{"formula": "monoclinic Cu2ZnSiTeS3", "sg": "Cm, #8", "xc": "r2SCAN shifted to the HSE06 gap", "calculated absorption threshold measured from the band-gap energy [eV]": 0.30, "energy at which direct absorption first reaches 10 per micrometre [eV]": 3.15, "α at 589 nm (direct transitions only) [per μm]": 0.73, "ideal PCE at 0.5 μm absorber thickness (direct transitions only) [%]": 17.4}
{"formula": "CaV2O4", "sg": "P21/m", "xc": "r2SCAN+U shifted to the HSE06 gap", "calculated absorption threshold measured from the band-gap energy [eV]": 0.15, "energy at which direct absorption first reaches 10 per micrometre [eV]": 2.90, "α at 589 nm (direct transitions only) [per μm]": 0.00, "ideal PCE at 0.5 μm absorber thickness (direct transitions only) [%]": 6.2}
{"formula": "orthorhombic AcVO3", "sg": "Imma, #74", "xc": "r2SCAN+U shifted to the HSE06 gap", "calculated absorption threshold measured from the band-gap energy [eV]": 0.05, "energy at which direct absorption first reaches 10 per micrometre [eV]": 2.84, "α at 589 nm (direct transitions only) [per μm]": 0.00, "ideal PCE at 0.5 μm absorber thickness (direct transitions only) [%]": 8.3}
{"formula": "monoclinic Ac5Ta2O12", "sg": "C2/m, #12", "xc": "r2SCAN shifted to the HSE06 gap", "calculated absorption threshold measured from the band-gap energy [eV]": 0.03, "energy at which direct absorption first reaches 10 per micrometre [eV]": 1.76, "α at 589 nm (direct transitions only) [per μm]": 0.037, "ideal PCE at 0.5 μm absorber thickness (direct transitions only) [%]": 11.4}